DFT results

formula, space group, system, method, mean atomic volume [Å3/atom]
Y₂CN₂O₂, P6₃/mmc, +2.25% uniaxial strain along [0001], r²SCAN, 14.0